Computed values

crystal	symmetry	system	functional	result
Sc4BBi2	I4/mmm	-	r2SCAN meta-GGA	wavelength (dip in reflectance) 540 nm; reflectance (dip in reflectance) 39 %
InNbSeS	P3m1	-	HSE06 hybrid DFT	calculated band gap 0.00 eV
SnSe3 (10-1)	P2_1/m	-	r2SCAN+rVV10	work function 4.20 eV
BaAuAl6	P4/mmm	-	DFT-LDA	density of states within about 0.2 eV of the Fermi level 0.273 states/eV per atom
Cs2In2Sb2As	P21/c	-	r2SCAN+rVV10	bulk modulus 21 GPa
ordered Ga0.25Al0.75N	P-43m	Nd-on-Ga substitution (NdGa)	r2SCAN with HSE06 band edges	emission width at 300 K (electron capture at charge +1) 0.54 eV
TiRuIrAl	F-43m	-	r2SCAN+rVV10	mean electron mass 0.43 electron masses
Na3SiSe4	P2_1/c	interstitial H (H(i))	r2SCAN+rVV10 with HSE06 band edges	emission width at 300 K (electron capture at charge 0) 0.50 eV
Ga5O7(OH)	P6_3mc	-	r2SCAN meta-GGA	vibrational free energy (50 K) 89 meV/atom; vibrational free energy (100 K) 88 meV/atom; vibrational free energy (200 K) 82 meV/atom; vibrational free energy (298 K) 69 meV/atom; vibrational free energy (600 K) -4 meV/atom; vibrational free energy (1000 K) -155 meV/atom
Sc3RuZn2	P4/mmm	-	r2SCAN meta-GGA	bulk modulus 98 GPa
NH4BH4	Pma2	-	r2SCAN+rVV10	energy of formation -0.22 eV per atom
Ni2Mo3O8	P6_3mc	-	r2SCAN+U and HSE06	static permittivity 11.4